DFT results

DFT (r2SCAN) gives orthorhombic CaBrCl (calcium bromide chloride) (Cmmm) (periodic 1/1 multilayer) a computed band gap of 5.44 eV.

DFT (r2SCAN) predicts that tetragonal Pd9Au2Sn (P4/mmm) has a states at the Fermi level of 0.80 per eV per atom.

DFT (r2SCAN) predicts that YRhIn5 (P4/mmm) has a states at the Fermi level per eV per atom of its element (Y 4d) of 0.41, a states at the Fermi level per eV per atom of its element (Rh 4d) of 0.33, a states at the Fermi level per eV per atom of its element (In 5s) of 0.044 and a states at the Fermi level per eV per atom of its element (In 5p) of 0.21.

r²SCAN+rVV10 predicts that Ba(SeH)I (C2/m) has a formation energy of -1.36 eV per atom.

DFT (r2SCAN) gives hexagonal CrAs (chromium arsenide) (P63/mmc) a field gradient Vzz (Cr) of -0.79 ×10²¹ V/m², a field gradient's asymmetry (Cr) of 0.01, a quadrupole coupling size (Cr) of 2.86 MHz, a highest NQR line (Cr) of 1.43 MHz, a field gradient Vzz (As) of 3.23 ×10²¹ V/m² and a field gradient's asymmetry (As) of 0.00.

r²SCAN+rVV10 gives monoclinic SbB2O3F3 (Cm) a shear modulus of 37 GPa and a Young's modulus of 93 GPa.

DFT (r2SCAN) gives monoclinic CaFe3Al9 (C2/m) a states at the Fermi level of 0.34 per eV per atom.

DFT (r2SCAN) gives a neutral W_Mo center (site 4 of 4) in trigonal W2Mo4C5Si (P3m1) (48-atom cell, chemical potentials of the pure elements) a formation energy of -0.04 eV.

r²SCAN+rVV10 gives orthorhombic BaCaZnP2 (Cmc21) a rms displacement along one axis at 0 K (Ba) of 0.040 Å, a rms displacement along one axis at 0 K (Ca) of 0.054 Å, a rms displacement along one axis at 0 K (Zn) of 0.048 Å and a rms displacement along one axis at 0 K (P) of 0.054 Å.

DFT (r2SCAN) gives SrMg9Ga2 (I41/amd) an interband ε2 (0.5 eV) of 87, an interband ε2 (0.75 eV) of 71, an interband ε2 (1 eV) of 80, an interband ε2 (1.25 eV) of 59, an interband ε2 (1.5 eV) of 42 and an interband ε2 (2 eV) of 22.

DFT (r2SCAN) gives Sc3S2 (R-3m) (no spin) a formation energy of -1.69 eV per atom.

DFT (r2SCAN) predicts that tetragonal HfPt6In (P4/mmm) has an interband ε2 (3 eV) of 21 and an interband ε2 (5 eV) of 9.2.